{"compound": "Fe2Al5", "space_group": "P6_3/mmc, #194", "method": "DFT-r2SCAN", "states at the Fermi level [per eV per atom]": 0.090}
{"compound": "BaAlSi", "space_group": "P6_3/mmc, #194", "method": "DFT-r2SCAN", "mean Bader charge (Ba) [e]": 1.16, "mean Bader charge (Al) [e]": 1.15, "mean Bader charge (Si) [e]": -2.30}
{"compound": "Ni8Pd6Cu", "space_group": "P-1", "method": "DFT-r2SCAN", "magnetic moment [μB/atom]": 0.54}
{"compound": "Bi2RuO6", "space_group": "C2/c, #15", "method": "DFT-HSE06", "calculated band gap [eV]": 1.71}